DFT results

* Sr6SbSe4 in Cmcm: r2SCAN+rVV10 states at the Fermi level per eV per atom of its element (Sr 4d) 0.029, states at the Fermi level per eV per atom of its element (Sb 5s) 0.00, states at the Fermi level per eV per atom of its element (Sb 5p) 0.015, states at the Fermi level per eV per atom of its element (Se 4p) 0.001
* Sr3LaPt2 in #12: DFT-r2SCAN states at the Fermi level per eV per atom of its element (Sr 4d) 0.44, states at the Fermi level per eV per atom of its element (La 5d) 0.79, states at the Fermi level per eV per atom of its element (La 4f) 0.049, states at the Fermi level per eV per atom of its element (Pt 5d) 0.069
* BaAg2Sn2 in #139: DFT-r2SCAN states at the Fermi level per eV per atom of its element (Ba 5d) 0.61, states at the Fermi level per eV per atom of its element (Ag 4d) 0.073, states at the Fermi level per eV per atom of its element (Sn 5s) 0.087, states at the Fermi level per eV per atom of its element (Sn 5p) 0.60
* La4GeAsI2 in #10: r2SCAN+rVV10 states at the Fermi level per eV per atom of its element (I 5p) 0.044
* NaPdNp2S4 in Cmcm: DFT-r2SCAN states at the Fermi level per eV per atom of its element (Pd 4d) 0.45, states at the Fermi level per eV per atom of its element (Np 6d) 0.080, states at the Fermi level per eV per atom of its element (Np 5f) 0.64, states at the Fermi level per eV per atom of its element (S 3p) 0.14
* Pt5CdSb in #123: DFT-r2SCAN states at the Fermi level per eV per atom of its element (Pt 5d) 0.36, states at the Fermi level per eV per atom of its element (Cd 4d) 0.013, states at the Fermi level per eV per atom of its element (Sb 5s) 0.035, states at the Fermi level per eV per atom of its element (Sb 5p) 0.25
* Mg2Ag5Zn in #55: DFT-r2SCAN states at the Fermi level per eV per atom of its element (Ag 4d) 0.033, states at the Fermi level per eV per atom of its element (Zn 3d) 0.005
* RbKPb2Bi2 in #44: r2SCAN+rVV10 states at the Fermi level per eV per atom of its element (Pb 6s) 0.027, states at the Fermi level per eV per atom of its element (Pb 6p) 0.26, states at the Fermi level per eV per atom of its element (Bi 6s) 0.020, states at the Fermi level per eV per atom of its element (Bi 6p) 0.25
* La3NiPt in #11: DFT-r2SCAN states at the Fermi level per eV per atom of its element (La 5d) 0.84, states at the Fermi level per eV per atom of its element (La 4f) 0.084, states at the Fermi level per eV per atom of its element (Ni 3d) 0.31, states at the Fermi level per eV per atom of its element (Pt 5d) 0.12
* BaSrRhAs in #38: r2SCAN+rVV10 states at the Fermi level per eV per atom of its element (Ba 5d) 0.11, states at the Fermi level per eV per atom of its element (Sr 4d) 0.060, states at the Fermi level per eV per atom of its element (Rh 4d) 0.11, states at the Fermi level per eV per atom of its element (As 4s) 0.00, states at the Fermi level per eV per atom of its element (As 4p) 0.052
* Y3Ni2Ge7 in #65: DFT-r2SCAN states at the Fermi level per eV per atom of its element (Y 4d) 0.34, states at the Fermi level per eV per atom of its element (Ni 3d) 0.29, states at the Fermi level per eV per atom of its element (Ge 4s) 0.049, states at the Fermi level per eV per atom of its element (Ge 4p) 0.20
* Sc2W4Si5 in #72: DFT-r2SCAN states at the Fermi level per eV per atom of its element (Sc 3d) 0.35, states at the Fermi level per eV per atom of its element (W 5d) 0.80, states at the Fermi level per eV per atom of its element (Si 3p) 0.075